Calculated properties

DFT-LDA gives Lu2VPO8 in No. 119 a cell volume V (Z = 2) of 280.4 Å³. MACE-MPA-0 (machine-learned potential) predicts that Ba2LaPdO6 in No. 225 has a cell volume V of 647.3 Å³ and a number of atoms in the cell of 40. r²SCAN gives Nb4Si3 in No. 14 a cell volume V (Z = 8) of 885.9 Å³ and a volume per atom of 15.82 Å³. GGA-PBEsol gives Pt4Co4Ga in I4/mmm a cell volume V of 234.4 Å³, a number of atoms in the cell of 18 and a volume per atom of 13.02 Å³.